Ba2Ga3Ge (Fmmm); r2SCAN; mean imaginary part of the interband dielectric function from 800 to 2500 nm: 16
Hf3CoIn (P21/m); r2SCAN; mean imaginary part of the interband dielectric function from 800 to 2500 nm: 38
Pt3Pa2Li (C2/m, monoclinic); r2SCAN; mean imaginary part of the interband dielectric function from 800 to 2500 nm: 37
CsCl-type TlSm; r2SCAN; mean imaginary part of the interband dielectric function from 800 to 2500 nm: 39
Al3IrHf2 (P63/mmc, hexagonal); r2SCAN; mean imaginary part of the interband dielectric function from 800 to 2500 nm: 27
ZrMo (Imma); r2SCAN; mean imaginary part of the interband dielectric function from 800 to 2500 nm: 40
PtIr9W2 (P4/mmm, tetragonal); r2SCAN; mean imaginary part of the interband dielectric function from 800 to 2500 nm: 68
AuPd3Ba4 (Pmm2, orthorhombic); r2SCAN; mean imaginary part of the interband dielectric function from 800 to 2500 nm: 16
Al4BeSc5 (P4/mmm, tetragonal); r2SCAN; mean imaginary part of the interband dielectric function from 800 to 2500 nm: 24
GaAu5Ag6 (C2/m, monoclinic); r2SCAN; mean imaginary part of the interband dielectric function from 800 to 2500 nm: 27
RuV2Ti (Immm, orthorhombic); r2SCAN; mean imaginary part of the interband dielectric function from 800 to 2500 nm: 32
Ru3V2Mg (P4/mmm, tetragonal); r2SCAN; mean imaginary part of the interband dielectric function from 800 to 2500 nm: 38